With r²SCAN, we obtain for Sr2NbO4 in I4/mmm, no. 139 (lattice parameters set to Ba2NbO4 values) a wavenumber of the lowest-lying optical phonon at the Brillouin zone centre (negative if imaginary) of 50.38 1/cm.